Crystal & Space group & Theory & Volume [Å³ per atom] \\
\hline
Ni$_{7}$Zn & Fm$\bar{3}$m, No. 225 & r2SCAN meta-GGA & 10.8 \\